| Formula | Symmetry | Case | Method | Result |
|---|---|---|---|---|
| Ti3Nb | Pmmn | - | r2SCAN | cell length a 4.715 Å; cell parameter along the b axis 5.623 Å; lattice parameter c 5.261 Å; mass per unit volume 5.632 g/cm³; ⟨d<sub>NN</sub>⟩ 2.760 Å; minimum first-shell distance around Ti 2.748 Å |
| Si<sub>2</sub>CGe | P-4m2 | at 5 GPa | r2SCAN | cell length a 3.404 Å; lattice parameter c 5.009 Å; mass per unit volume 4.027 g/cm³; ⟨d<sub>NN</sub>⟩ 2.046 Å; minimum first-shell distance around Si 1.969 Å; maximum first-shell bond length around silicon 1.969 Å |